inverse spinel cobalt gallate [Imma] by RPBE => Co spin moment 2.48 μ_B